Simulation summary

crystal & space group & functional & Drude plasma energy at the r2SCAN level, with any correction for the spin-orbit interaction [eV] \\
\hline
LaPtCuSn$_{2}$ & P2$_{1}$/m & the bands' velocities (r2SCAN, with PBEsol's spin-orbit correction) & 4.66 \\